First-principles data

| Formula | Symmetry | Functional | Energy of formation [eV per atom] |
|---|---|---|---|
| LiMg4Os2H13 | P63/mmc | r²SCAN | -0.41 |